Calculated properties

1. CaSiAs2 in I-42d: G₀W₀@r2SCAN (with r2SCAN's spin-orbit coupling added) calculated E_g^dir (G0W0+SOC) 2.33 eV, calculated difference between the direct and fundamental band gaps (G0W0+SOC) 0.47 eV
2. cadmium phosphorus triselenide in #148: G₀W₀@r2SCAN (with r2SCAN's spin-orbit coupling added) calculated E_g^dir (G0W0+SOC) 2.58 eV, calculated difference between the direct and fundamental band gaps (G0W0+SOC) 0.20 eV